Simulation summary

Compound, Symmetry, Functional, Largest longitudinal e [C/m²], Largest longitudinal d [pC/N], Size of hydrostatic d [pC/N], Largest longitudinal g [mV m/N], Largest thickness coupling k2 [%], Largest shear thickness coupling k2 [%]
monoclinic C4H7KO6, No. 9, r²SCAN+rVV10 and r²SCAN, 0.67, 11.8, 6.2, 252, 10.3, 4.7